First-principles data

Calculations on monoclinic Sc3Zr2Co2 [C2/m] with r2SCAN yield a unit cell volume (14 atoms) of 273.4 Å³. With PBEsol, we obtain for cubic SrMgIn2 [Fm-3m] a unit cell volume (16 atoms) of 425.9 Å³. With SevenNet-0 (machine-learned potential), we obtain for rhombohedral Ru2CoIrSi8 [R-3m] a unit cell volume (hexagonal axes) of 522.8 Å³ and a number of atoms in the cell of 36. Calculations on tetragonal BaCa8Y4Hf16Cu6Te12Se [P4/mmm] with r2SCAN yield a unit cell volume (48 atoms) of 1236 Å³ and a volume per atom of 25.74 Å³. With LDA, we obtain for orthorhombic Ba2GdInTe5 [Cmc21] a unit cell volume of 1219 Å³, a number of formula units Z of 4 and a volume per atom of 33.87 Å³. With r2SCAN, we obtain for monoclinic Ti3Pt2NiSi3 [Cc] a unit cell volume (Z = 4) of 575.9 Å³. With BEEF-vdW, we obtain for orthorhombic Ba3ThSe7 [Imm2] a unit cell volume (22 atoms) of 724.2 Å³ and a volume per atom of 32.92 Å³. With PBE, we obtain for monoclinic Ca7Mn4Ga13 [Pm] a unit cell volume of 514.3 Å³ and a number of atoms in the cell of 24. With MACE-MPA-0 (machine-learned potential), we obtain for cubic perovskite BaCrO3 (remark: not the ground state) a unit cell volume of 64.39 Å³ and a number of atoms in the cell of 5. With r2SCAN, we obtain for Hg2CuTi-type Ti2CoGa a unit cell volume (16 atoms) of 226.1 Å³. Calculations on zinc-blende InP [F-43m] with Vashishta (force field) yield a unit cell volume of 202.1 Å³, a number of formula units Z of 4 and a volume per atom of 25.26 Å³. With PBEsol, we obtain for orthorhombic Zr5In [Cmmm] a unit cell volume (Z = 2) of 262.4 Å³.